Simulation summary

With linear response in r2SCAN, we obtain for Pd6Ag2S [Fm-3m] a λep of 0.30.
With linear response in r2SCAN, we obtain for Y5S4Br [I4/m, tetragonal] a λep of 0.88.
With linear response in r2SCAN, we obtain for CoNi4Zn2Si8 [C2/m, monoclinic] (spin-orbit: if heavy) a λep of 0.42.